Simulation summary

Task: estimate the DFT-r2SCAN result for D019 InTi3 (space group P63/mmc, #194).
Answer: unit cell volume 143.8 Å³ and number of atoms in the cell 8